Computed values

Calculations on CaV4O8 [R-3m] with PBEsol (remark: another spin order may be lower) yield a total magnetic moment per formula unit of 4.19 μB. Calculations on Rb2CuMoCl6 [P-6m2] with r2SCAN+rVV10 yield a total magnetic moment per formula unit of 0.00 μB. With r²SCAN, we obtain for Mn3Al2Si [Cmmm] (remark: doubtful: it relaxed to a cell whose proportions differ from the given one's by over 8%; another spin order may be lower) a total magnetic moment per formula unit of 7.49 μB. Calculations on Ho3ScNb4C8 [R-3m] with r²SCAN (remark: 4f moments left out) yield a total magnetic moment per formula unit of 0.00 μB. Calculations on Sc4Zr3S12 [P2/m] with r²SCAN yield a total magnetic moment per formula unit of 0.00 μB. With r²SCAN, we obtain for CoNi5Cu4 [P4/mmm] (remark: another spin order may be lower) a total magnetic moment per formula unit of 3.8 μB. Calculations on NaZnBi [P4/nmm] with r2SCAN+rVV10 yield a total magnetic moment per formula unit of 0.00 μB. Calculations on LiMgCoH6 [P4/nmm] with r²SCAN yield a total magnetic moment per formula unit of 0.00 μB. With r²SCAN, we obtain for LiV6O7 [R-3m] a total magnetic moment per formula unit of 0.00 μB. With PBEsol, we obtain for Co5B2P [I4/mcm] a total magnetic moment per formula unit of 1.8 μB. Calculations on Zr2HgBi2N [P-3m1] with r²SCAN yield a total magnetic moment per formula unit of 0.00 μB. With r2SCAN+rVV10, we obtain for Cs2Cd6Te7 [P42nm] a total magnetic moment per formula unit of 0.00 μB. With r²SCAN, we obtain for TbInF4 [Pmc21] (remark: 4f moments left out) a total magnetic moment per formula unit of 0.00 μB. Calculations on Gd2Ti2O5Se2 [I4/mmm] with r²SCAN yield a total magnetic moment per formula unit of 0.00 μB. With r2SCAN+rVV10, we obtain for Li4F3 [R-3m] a total magnetic moment per formula unit of 0.00 μB. With TM, we obtain for Fe5Ni7 [C2/m] a total magnetic moment per formula unit of 17.74 μB. Calculations on La5Mn4AuAl15 [I4mm] with PBE (remark: another spin order may be lower) yield a total magnetic moment per formula unit of 14.12 μB. Calculations on Ho2Pt [I4/mcm] with r²SCAN (remark: 4f moments left out) yield a total magnetic moment per formula unit of 0.00 μB. With HSE06, we obtain for Y5Bi2InS12 [C2/c] a total magnetic moment per formula unit of 0.00 μB. With PBE, we obtain for CsZnF3 [R-3m] a total magnetic moment per formula unit of 0.00 μB. Calculations on NaSrP [P-62m] with r2SCAN+rVV10 yield a total magnetic moment per formula unit of 0.00 μB. Calculations on fct FePt with revTPSS yield a total magnetic moment per formula unit of 3.28 μB. With r²SCAN, we obtain for RbLi2YF6 [Pmma] a total magnetic moment per formula unit of 0.00 μB. Calculations on Co3PdPtNi3 [Fmmm] with r²SCAN (remark: another spin order may be lower) yield a total magnetic moment per formula unit of 8.98 μB.